Simulation summary

| crystal | symmetry | functional | result |
|---|---|---|---|
| Au2BrCl | C2/m | r2SCAN+rVV10 | unit-cell volume 400.8 Å³; number of formula units Z 4; volume per atom 25.05 Å³ |
| CsCl-type ScIr | - | PET-OMAD-S (machine-learned potential) | unit cell volume 32.41 Å³; number of formula units Z 1 |
| Se | P3₁21, no. 152 | PET-OMat-S+D3(BJ) (machine-learned potential) | volume of the unit cell 75.85 Å³; number of atoms in the cell 3 |
| AgSbTe₂ | Cmmm, no. 65 | r²SCAN | cell volume 223.0 Å³; number of formula units Z 2 |
| TlPb | R-3m, no. 166 | r²SCAN | volume of the conventional unit cell (hexagonal axes, 6 atoms) 183.4 Å³; volume per atom 30.57 Å³ |
| Sn₂Si₇Ge | Cm, no. 8 | GFN1-xTB (tight binding) | unit cell volume 477.7 Å³; number of atoms in the cell 20; volume per atom 23.88 Å³ |
| body-centered cubic Nb | - | optB86b-vdW | unit cell volume (2 atoms) 36.05 Å³ |
| ErScO₂ | R-3m, no. 166 | MS-B86bl | unit cell volume (hexagonal axes, 12 atoms) 203.6 Å³ |
| Cs₂LiFeC₆N₆ | Fm-3m, no. 225 | MACE-MPA-0 (machine-learned potential) | unit-cell volume 1152 Å³; number of formula units Z 4 |
| ZrW2O8 | P213 | r2SCAN+rVV10 | cell volume 774.8 Å³; number of formula units Z 4; volume per atom 17.61 Å³ |
| TaAl12 | Im-3 | PET-OMat-S (machine-learned potential) | volume of the unit cell 450.8 Å³; number of atoms in the cell 26 |
| HfZr₅C₆ | C2/m, no. 12 | r²SCAN | conventional cell volume (24 atoms) 311.5 Å³ |